Computed values

r²SCAN + spin-orbit coupling predicts that CdGaPS (R3m, #160) has an intrinsic σ/τ at 900 K of 0.00016 ×10¹⁸ per Ω m s.
DFT (r2SCAN) predicts that NaAgF6 (R-3, #148) has a cell volume per atom of 14 Å³ per atom.
DFT (r2SCAN) predicts that Rb2CdGe (Cmcm, #63) has a theoretical direct gap E_g,dir of 0.461 eV.
DFT (r2SCAN) gives Ca2PdAg6 (C2/m, #12) a partial DOS of Ca 3d states at E_F per eV and Ca atom of 0.37, a partial DOS of Pd 4d states at E_F per eV and Pd atom of 0.14 and a partial DOS of Ag 4d states at E_F per eV and Ag atom of 0.034.
r²SCAN with HSE06 band edges gives interstitial H in Zn4P6ON12 (I-43m, #217) (in the growth regime where the defect forms most readily) an energy of defect formation with the Fermi level at the gap centre of 1.26 eV.
r²SCAN with HSE06 band edges gives PtSi on top of GaAs (100) (remark: this method failed a lab check: a barrier's change between two contacts on one III–V crystal; this method failed a lab check: a barrier's change between two nitrides or other such compounds on Si or Ge) an n-SBH of 0.71 eV and a p-SBH of 0.52 eV.
r²SCAN+rVV10 and r²SCAN predicts that ordered Mg0.75Zn0.25Se (P-43m, #215) has an elastic modulus c11 of 69.3 GPa, an elastic modulus c12 of 47.2 GPa and an elastic modulus c44 of 27.8 GPa.
r²SCAN+rVV10 with HSE06 band edges predicts that a Mg-on-Zn antisite in ordered Mg0.25Cd0.25Zn0.5Te (I-42m, #121) (in the growth regime where the defect forms most readily) has a ΔE_f(q = 0) with the Fermi energy at the VBM of -0.02 eV.
DD-RSH-CAM predicts that a vacant S site in GeSeS (P21/c, #14) has a (+2/0) charge transition level above the VBM of 0.71 eV, a (+2/0) charge transition level below the CBM of 2.49 eV, a (0/−1) charge transition level above the VBM of 2.62 eV, a (0/−1) charge transition level below the CBM of 0.57 eV, a (−1/−2) charge transition level above the VBM of 2.70 eV and a (−1/−2) charge transition level below the CBM of 0.49 eV.
r²SCAN+rVV10 predicts that the 2D heterostructure LaOCl/PbFI has an areal binding energy of 9.71 meV Å⁻² and an interface spacing of 3.54 Å.
DFT (r2SCAN) predicts that Al3PSb2 (Pmm2, #25) has a cell volume per atom of 26 Å³ per atom.
DFT (r2SCAN) predicts that Ga2TeS2 (Cc, #9) has an electric field gradient (EFG) V_zz at tellurium nuclei of -52.9 ×10²¹ V/m² and an EFG asymmetry parameter η at the Te site of 0.42.
r²SCAN + spin-orbit coupling gives holes in Yb2CdSb2 (Cmc21, #36) (remark: The undoped crystal's own electrons and holes change the coefficient by 10 μV/K or more up to 10²¹ per cm³ at 300 K, up to 10²¹ at 600 K and up to 10²¹ at 900 K, and the second set's often at heavier doping and lower temperature too. Those values, of which some even have their sign reversed, hang on the overlap, and on giving electrons and holes the same relaxation time. r2SCAN can close a real gap. HSE06 gives these bands no gap; The holes are so heavy that they may hop rather than move in bands, which the calculation assumes) a S (600 K, doping 1e+18 cm⁻³) of -74 uV/K, a S (600 K, doping 1e+19 cm⁻³) of -75 uV/K, a S (600 K, doping 1e+20 cm⁻³) of -76 uV/K and a S (600 K, doping 1e+21 cm⁻³) of -85 uV/K.
hybrid DFT (HSE06) gives substitutional P on the Si site in thortveitite-type indium pyrosilicate a (+1/0) charge transition level above the VBM of 4.64 eV and a (+1/0) charge transition level below the CBM of 0.07 eV.
DFT (r2SCAN) gives LiLa2NpS6 (P21/c) a hull distance of 85 meV/atom, a cohesive energy of 5.16 eV atom⁻¹, a D_calc of 5.03 g cm⁻³ and a formation energy per atom including spin-orbit coupling of -2.022 eV atom⁻¹.
r²SCAN+rVV10 and r²SCAN predicts that Cu4HfTe4 (I-42m) has a hole Fröhlich coupling constant of 0.132, an E_b (hole polaron) of 3.0 meV, a polaronic hole mass of 0.70 m₀ and a mean LO phonon frequency ω_LO of 22 meV.